With BEEF-vdW, on RPBE's structures, we obtain for a (001) slab of NZr2 (I41/amd) (slab: large) a ΔE_ads of H* (DFT, BEEF-vdW) of -0.58 eV.